DFT results

According to r²SCAN+rVV10, AcSbOSe2 in #129 has a total DOS at the Fermi energy calculated with SOC of 0.00 per eV per atom.
According to r²SCAN+rVV10, Sr3Si2As4 in #15 has a specific heat at constant volume at 298 K of 0.336 J/g·K.
At the DFT (r2SCAN) level, LaAu4In in F-43m shows a La-5d N(E_F) per eV per La atom of 0.22, a La-4f N(E_F) per eV per La atom of 0.034, an Au-5d N(E_F) per eV per Au atom of 0.030, an In-5s N(E_F) per eV per In atom of 0.058 and an In-5p N(E_F) per eV per In atom of 0.25.
At the DFT (r2SCAN) level, RhCoY2 in #123 shows a formation energy from the elements of -0.49 eV per atom.
According to hybrid DFT (HSE06), C on N's site in SrWON2 in P1 (site 1a at 1.0 0.03 0.5) has a (−/0) thermodynamic transition level above the valence band edge of 0.69 eV and a (−/0) thermodynamic transition level below the conduction band edge of 0.72 eV.
At the DFT (r2SCAN) level, NiBaN3 in #12 shows a mean atoms-in-molecules (AIM) charge on Ba of 1.47 e, a mean atoms-in-molecules (AIM) charge on Ni of 0.62 e and a mean atoms-in-molecules (AIM) charge on N of -0.70 e.
According to r²SCAN+rVV10, Sn3Al2N4 in #156 has a volumetric mass density of 5.07 g/cm3, an energy relative to the most stable decomposition products of 59 meV per atom, a cohesive energy of 4.82 eV per atom and a density of states at the Fermi level of 0.17 per eV per atom.
At the r²SCAN+rVV10 with HSE06 band edges level, a substitutional N impurity at the Se site (N_Se) in rocksalt SrSe shows a zero-phonon line for electron capture in charge state 0 of 1.64 eV, a structural relaxation energy after a defect of charge 0 captures an electron of 0.66 eV, a mean energy of the phonons coupled to electron capture by a center of charge 0 of 17 meV, a lower bound on the Huang–Rhys factor S for electron capture in charge state 0 of 38.7, a classical ΔE_b for nonradiative electron capture at charge 0 of 0.37 eV and a luminescence peak if a centre of charge 0 captures an electron radiatively of 0.98 eV.